First-principles data

r²SCAN gives intermetallic Ca2IrZn6 (space group P-3m1, #164) a mean Bader basin volume V_Bader of Ca of 13.4 Å3, a mean Bader basin volume V_Bader of Ir of 27.0 Å3 and a mean Bader basin volume V_Bader of Zn of 17.6 Å3.
r²SCAN gives intermetallic ScSn2 (space group I41/amd, #141) a mean Bader basin volume V_Bader of Sc of 12.9 Å3 and a mean Bader basin volume V_Bader of Sn of 28.8 Å3.
r²SCAN+U predicts that PbIn2CrF8 (space group P-1) has a mean Bader basin volume V_Bader of Pb of 20.4 Å3, a mean Bader basin volume V_Bader of In of 17.9 Å3, a mean Bader basin volume V_Bader of Cr of 12.2 Å3 and a mean Bader basin volume V_Bader of F of 14.7 Å3.
r²SCAN predicts that Ni2GeSe4 (space group Pnma, #62) has a mean Bader basin volume V_Bader of Ni of 11.8 Å3, a mean Bader basin volume V_Bader of Ge of 15.6 Å3 and a mean Bader basin volume V_Bader of Se of 25.8 Å3.
r²SCAN+U predicts that magnesium manganese oxide (Mg2Mn3O8) (space group R-3m, #166) has a mean Bader basin volume V_Bader of Mg of 5.0 Å3, a mean Bader basin volume V_Bader of Mn of 6.6 Å3 and a mean Bader basin volume V_Bader of O of 12.8 Å3.
r²SCAN gives LaY2Pd9 (space group P4/mmm) a mean Bader basin volume V_Bader of La of 17.9 Å3, a mean Bader basin volume V_Bader of Y of 13.3 Å3 and a mean Bader basin volume V_Bader of Pd of 18.6 Å3.
r²SCAN predicts that intermetallic Sc2TiPd9 (space group P4/mmm, #123) has a mean Bader basin volume V_Bader of Sc of 9.9 Å3, a mean Bader basin volume V_Bader of Ti of 9.6 Å3 and a mean Bader basin volume V_Bader of Pd of 17.2 Å3.
r²SCAN+U gives zirconium molybdenum oxide (ZrMoO4) (space group I41/amd, #141) a mean Bader basin volume V_Bader of Zr of 9.6 Å3, a mean Bader basin volume V_Bader of Mo of 10.5 Å3 and a mean Bader basin volume V_Bader of O of 10.8 Å3.
r²SCAN gives LiBaGaAs2 (space group C2/m) a mean Bader basin volume V_Bader of Li of 3.5 Å3, a mean Bader basin volume V_Bader of Ba of 28.5 Å3, a mean Bader basin volume V_Bader of Ga of 17.8 Å3 and a mean Bader basin volume V_Bader of As of 35.6 Å3.
r²SCAN gives LaSrON (space group R3m, #160) a mean Bader basin volume V_Bader of Sr of 17.6 Å3, a mean Bader basin volume V_Bader of La of 19.9 Å3, a mean Bader basin volume V_Bader of O of 16.7 Å3 and a mean Bader basin volume V_Bader of N of 18.4 Å3.
r²SCAN predicts that NiAs-type iron mononitride has a mean Bader basin volume V_Bader of Fe of 7.5 Å3 and a mean Bader basin volume V_Bader of N of 9.8 Å3.
r²SCAN+rVV10 predicts that calcium tin bromide (Ca5Sn3Br16) (space group Cm, #8) has a mean Bader basin volume V_Bader of Ca of 13.8 Å3, a mean Bader basin volume V_Bader of Sn of 23.4 Å3 and a mean Bader basin volume V_Bader of Br of 41.2 Å3.
r²SCAN gives intermetallic Sr3Mg7Pd4 (space group C2/m, #12) a mean Bader basin volume V_Bader of Sr of 20.5 Å3, a mean Bader basin volume V_Bader of Mg of 11.5 Å3 and a mean Bader basin volume V_Bader of Pd of 46.6 Å3.
r²SCAN predicts that Sm3SbO3 (space group C2/m) has a mean Bader basin volume V_Bader of Sm of 17.5 Å3, a mean Bader basin volume V_Bader of Sb of 41.1 Å3 and a mean Bader basin volume V_Bader of O of 15.4 Å3.
r²SCAN+rVV10 predicts that potassium silver mercury bromide (KAgHgBr4) (space group P21/m, #11) has a mean Bader basin volume V_Bader of K of 22.2 Å3, a mean Bader basin volume V_Bader of Ag of 22.3 Å3, a mean Bader basin volume V_Bader of Hg of 23.2 Å3 and a mean Bader basin volume V_Bader of Br of 36.3 Å3.
r²SCAN gives intermetallic CaNi2Pd (space group R-3m, #166) a mean Bader basin volume V_Bader of Ca of 12.7 Å3, a mean Bader basin volume V_Bader of Ni of 15.3 Å3 and a mean Bader basin volume V_Bader of Pd of 18.9 Å3.
r²SCAN+U predicts that NH5FeP3O10 (space group C2/c, #15) has a mean Bader basin volume V_Bader of N of 15.2 Å3, a mean Bader basin volume V_Bader of H of 2.6 Å3, a mean Bader basin volume V_Bader of Fe of 7.4 Å3, a mean Bader basin volume V_Bader of P of 2.9 Å3 and a mean Bader basin volume V_Bader of O of 16.6 Å3.
r²SCAN predicts that rubidium mercury zirconium oxide (Rb2HgZr3O8) (space group R3m, #160) has a mean Bader basin volume V_Bader of Rb of 27.6 Å3, a mean Bader basin volume V_Bader of Hg of 24.1 Å3, a mean Bader basin volume V_Bader of Zr of 10.5 Å3 and a mean Bader basin volume V_Bader of O of 16.4 Å3.
r²SCAN predicts that CeCdAsN (space group P4/nmm) has a mean Bader basin volume V_Bader of Ce of 18.6 Å3, a mean Bader basin volume V_Bader of Cd of 19.0 Å3, a mean Bader basin volume V_Bader of As of 27.5 Å3 and a mean Bader basin volume V_Bader of N of 13.3 Å3.
r²SCAN predicts that intermetallic ErCoSn (space group Pnma, #62) has a mean Bader basin volume V_Bader of Er of 16.8 Å3, a mean Bader basin volume V_Bader of Co of 17.5 Å3 and a mean Bader basin volume V_Bader of Sn of 26.9 Å3.
r²SCAN predicts that Li3MnN2 (space group Cmcm) has a mean Bader basin volume V_Bader of Li of 3.3 Å3, a mean Bader basin volume V_Bader of Mn of 16.5 Å3 and a mean Bader basin volume V_Bader of N of 18.6 Å3.
r²SCAN predicts that copper aluminum silicide (Cu14AlSi) (space group Amm2, #38) has a mean Bader basin volume V_Bader of Cu of 11.8 Å3, a mean Bader basin volume V_Bader of Al of 6.2 Å3 and a mean Bader basin volume V_Bader of Si of 14.8 Å3.
r²SCAN+rVV10 predicts that NaTlCaCl4 (space group Imma) has a mean Bader basin volume V_Bader of Na of 10.0 Å3, a mean Bader basin volume V_Bader of Tl of 32.6 Å3, a mean Bader basin volume V_Bader of Ca of 13.2 Å3 and a mean Bader basin volume V_Bader of Cl of 35.9 Å3.
r²SCAN+rVV10 predicts that Tl2GeS3 (space group P-1, #2) has a mean Bader basin volume V_Bader of Tl of 30.0 Å3, a mean Bader basin volume V_Bader of Ge of 12.6 Å3 and a mean Bader basin volume V_Bader of S of 28.6 Å3.
r²SCAN predicts that ordered Hf0.5Zr2.5In (space group Pbam, #55) has a mean Bader basin volume V_Bader of Hf of 21.4 Å3, a mean Bader basin volume V_Bader of Zr of 19.9 Å3 and a mean Bader basin volume V_Bader of In of 28.1 Å3.
r²SCAN gives rhodium(III) fluoride (space group Cmc21, #36) a mean Bader basin volume V_Bader of Rh of 12.4 Å3 and a mean Bader basin volume V_Bader of F of 13.2 Å3.
r²SCAN+U gives praseodymium nickel cobalt oxide (Pr2NiCoO6) (space group R-3, #148) a mean Bader basin volume V_Bader of Pr of 16.0 Å3, a mean Bader basin volume V_Bader of Ni of 7.7 Å3, a mean Bader basin volume V_Bader of Co of 6.6 Å3 and a mean Bader basin volume V_Bader of O of 11.0 Å3.
r²SCAN gives intermetallic V2CuZn (space group Pmma, #51) a mean Bader basin volume V_Bader of V of 12.2 Å3, a mean Bader basin volume V_Bader of Cu of 13.7 Å3 and a mean Bader basin volume V_Bader of Zn of 13.4 Å3.
r²SCAN+rVV10 predicts that Tl2SHBr (space group P21/m, #11) has a mean Bader basin volume V_Bader of Tl of 29.6 Å3, a mean Bader basin volume V_Bader of H of 5.7 Å3, a mean Bader basin volume V_Bader of S of 28.0 Å3 and a mean Bader basin volume V_Bader of Br of 36.5 Å3.
r²SCAN predicts that Fe3IrP8 (space group P2/m) has a mean Bader basin volume V_Bader of Fe of 9.6 Å3, a mean Bader basin volume V_Bader of Ir of 15.6 Å3 and a mean Bader basin volume V_Bader of P of 14.3 Å3.
r²SCAN predicts that Li8OBr3Cl3 (space group R-3m, #166) has a mean Bader basin volume V_Bader of Li of 3.7 Å3, a mean Bader basin volume V_Bader of O of 20.4 Å3, a mean Bader basin volume V_Bader of Br of 37.3 Å3 and a mean Bader basin volume V_Bader of Cl of 33.1 Å3.
r²SCAN+rVV10 gives Y6TeSe5 (space group C2/m, #12) a mean Bader basin volume V_Bader of Y of 16.3 Å3, a mean Bader basin volume V_Bader of Te of 38.5 Å3 and a mean Bader basin volume V_Bader of Se of 31.6 Å3.